## Pb/In2AsP(110) interface
r²SCAN with HSE06 band edges results
remark: this method failed a lab check: a barrier's change between two contacts on one III–V crystal; this method failed a lab check: a barrier's change between two nitrides or other such compounds on Si or Ge
n-type SBH: 0.156 eV
p-type SBH: 0.595 eV

## WIr/AlN(10-10) interface
r²SCAN with HSE06 band edges results
remark: this method failed its lab check
n-type SBH: 3.04 eV
p-type SBH: 2.57 eV

## Fm-3m Ni(100) on P4/nmm PrSF(001)
r²SCAN+rVV10 with HSE06 band edges results
remark: this method failed a lab check: a barrier's change between two metals on one substrate; 4f levels left out
n-type SBH: -0.04 eV
p-type SBH: 2.11 eV

## CoSn2 on InAs(001)
r²SCAN with HSE06 band edges results
remark: this method failed its lab check
n-type SBH: -0.35 eV
p-type SBH: 0.60 eV

## MgY/SiGe(001) interface
r²SCAN with HSE06 band edges results
remark: this method failed its lab check
n-type SBH: 0.32 eV
p-type SBH: 0.71 eV

## P63/mmc Hf(0001) on Pm-3m SrTiO3(100)
r²SCAN+rVV10 with HSE06 band edges results
remark: this method failed a lab check: a barrier's change between two metals on one substrate
n-type SBH: 0.04 eV
p-type SBH: 3.29 eV

## I4/m Hf5Te4(110) on Fm-3m Na2O(110)
r²SCAN+rVV10 with HSE06 band edges results
remark: this method failed a lab check: a barrier's change between two metals on one substrate
n-type SBH: 0.265 eV
p-type SBH: 3.33 eV

## Na(100) [Im-3m] on top of KF(100) [Fm-3m]
r²SCAN+rVV10 with HSE06 band edges results
remark: this method failed a lab check: a barrier's change between two metals on one substrate
n-type SBH: 1.11 eV
p-type SBH: 7.29 eV

## amorphous Nd2O3 on GaN
r²SCAN with hybrid band edges results
remark: a learned potential made the glass; this method failed a lab check: barrier for electrons; 4f levels left out
conduction band step from GaN to Nd2O3: 1.67 eV

## CaSi/Si(001) interface, with interfacial Sb
r²SCAN with HSE06 band edges results
remark: this method failed its lab check
n-type SBH: 0.31 eV
p-type SBH: 0.81 eV

## NiAl(110) [Pm-3m] on top of BaO2(001) [I4/mmm]
r²SCAN+rVV10 with HSE06 band edges results
remark: this method failed a lab check: a barrier's change between two metals on one substrate
n-type SBH: 2.91 eV
p-type SBH: 0.95 eV

## La0.9Zr0.1O0.94N0.4 on top of GaN
r²SCAN with hybrid band edges results
remark: a learned potential made the glass; this method failed a lab check: barrier for electrons
conduction band step from GaN to La0.9Zr0.1O0.94N0.4: 0.616 eV

## LaZn5(10-10) [P6/mmm] on top of AlInN2(010) [Pmc2_1] [wurtzite (10-10)]
r²SCAN+rVV10 with HSE06 band edges results
remark: this method failed a lab check: a barrier's change between two metals on one substrate
n-type SBH: 0.70 eV
p-type SBH: 1.81 eV

## RuAl(100) [Pm-3m] on top of AlGaN2(010) [Pmc2_1] [wurtzite (10-10)]
r²SCAN+rVV10 with HSE06 band edges results
remark: this method failed a lab check: a barrier's change between two metals on one substrate
n-type SBH: 2.24 eV
p-type SBH: 2.15 eV

## HoHg(110) [Pm-3m] on top of CaMg2Bi2(0001) [P-3m1]
r²SCAN+rVV10 with HSE06 band edges results
remark: this method failed a lab check: a barrier's change between two metals on one substrate; 4f levels left out
n-type SBH: 0.510 eV

## NiSi2 on GaN(0001)
r²SCAN with HSE06 band edges results
remark: this method failed its lab check
n-type SBH: 0.41 eV
p-type SBH: 2.74 eV